Calculated properties

- Cu$_4$Si$_4$Sr$_3$ (Immm): DFT-r2SCAN calculated energy band gap 0.00 eV
- Sb2S3 (P21/m): r2SCAN+rVV10 exfoliation energy normalised by in-plane area 23.9 meV Å⁻², E$_{exf}$ per atom 109 meV atom⁻¹, ionization potential (IP) of the isolated layer 5.24 eV, monolayer electron affinity 3.94 eV
- Co$_2$MnNi$_4$Pd (P-4m2): DFT-r2SCAN (remark: doubtful: the cell isn't fully relaxed) volume per atom 11.6 Å3/atom
- Co$_2$FeGa$_2$Ir$_2$Zn (P4mm): HISS magnetic moment per atom 0.87 μ_B/atom
- Ga$_2$La$_3$Si (Pnma): DFT-r2SCAN density of states at the Fermi energy 0.58 per eV per atom
- Mg$_2$O$_4$Si (Cmc2$_1$), (130)-oriented surface: DFT-r2SCAN surface ionization potential 5.56 eV
- Y6WO12 (R-3): HSE06+BSE exciton binding energy (lowest direct state) 1.062 eV, energy of the first bright exciton 4.077 eV, n(589 nm) with excitonic effects 2.163
- FeO$_3$Tm (Pnma): r2SCAN+U ratio of bulk modulus to shear modulus 2.14, v$_l$ 6.27 km/s, shear-wave speed c$_s$ 3.36 km/s, mean acoustic wave velocity 3.76 km/s, Debye temp. 503 K, minimum lattice thermal conductivity 1.5 W/m-K; vs expt.: longitudinal speed of sound 6.2 km/s (from domain-wall velocity anomaly), transverse speed of sound 3450 m/s (from domain-wall velocity plateau)
- SrPtIn6 (P4/mmm): DFT-r2SCAN superconducting gap parameter Δ 0.017 meV, superconducting London penetration depth 46 nm, coherence length 8100 nm, Sommerfeld constant γ including the electron-phonon factor (1 + λ) 7.7 mJ/(K² mol of formula units), N(E$_F$) for both spins 0.30 per eV per atom, plasma energy ħω_p 5.1 eV
- NaRbS (P4/nmm): DFT-r2SCAN static dielectric constant ε$_0$ 7.7
- CsIn2TiCl6 (C2/m): r2SCAN+U+rVV10 shifted to the HSE06 gap calculated onset energy in excess of the band gap E$_g$ 0.82 eV, photon energy hν at the 10 per micron onset of direct absorption 4.67 eV, optical absorption coefficient for vertical transitions at a wavelength of 589 nm 0.00 per μm, ideal PCE at 0.5 μm absorber thickness (direct transitions only) 2.4 %
- PtS$_2$Se$_4$Ta$_2$ (C2/m): r2SCAN+rVV10 electronic density of states N(E$_F$) with SO coupling 0.15 per eV per atom
- O$_6$Pb$_2$Ti (P-31m): DFT-r2SCAN formation energy from the elements -1.59 eV/atom
- F$_5$S$_2$V (P1): r2SCAN+U+rVV10 d(log moment)/d(log volume) 1.19
- Nb$_2$W$_3$Zr (P4/mmm): PET-MAD-S 1.6 (machine-learned potential) lowest optical phonon frequency at Γ (imaginary shown as negative) 69.51 1/cm
- Ir$_2$RuSi$_2$ (P-3m1): DFT-r2SCAN volume per atom 14.0 Å3/atom
- AuZn$_6$Zr$_2$ (P-3m1): DFT-r2SCAN unscreened free-electron (Drude) plasma energy 4.13 eV, energy of the lowest-lying plasmon 13.77 eV, localized surface plasmon resonance quality factor −ε$_1$/ε$_2$ at 633 nm 0.17, opaque-surface solar absorptance α$_{sol}$ 39 %, visible light transmittance of a 10 nm film 27 %, spectral width of the hyperbolic regime 0.00 eV
- BiSb$_3$Te$_2$Y$_6$ (C2/m): r2SCAN+rVV10 ε$_2$ at 3 eV excluding the intraband (Drude) term 9.8, ε$_2$ at 5 eV excluding the intraband (Drude) term 10
- BrClILa (Pm), 1/1 SL: DFT-r2SCAN calculated energy band gap 2.99 eV
- Co$_3$FeSi$_4$Y$_2$ (P-4m2): DFT-r2SCAN electron occupation of the 3p subshell per silicon atom 3.0, band center ε_3p − E$_F$ of occupied Si states -3.64 eV
- Pd7AgGe2 (I4/mmm): DFT-r2SCAN volume per atom 16.0 Å3/atom
- Mg$_4$SeTe$_3$ (P-4m2): a fit to the RPA's screening (on r2SCAN's bands) screening parameter 1.10 Å⁻¹
- TiAg2 (P4/nmm): DFT-r2SCAN near-Fermi-level density of states (DOS, window half-width ≈ 0.2 eV) 0.514 states/eV per atom
- Ba$_2$O$_6$OsSm (Fm-3m), (100)-oriented surface, SmOsO$_4$ termination above O, from the bulk band edges: DFT-HSE06 (remark: 4f levels left out) surface electron affinity χ 2.60 eV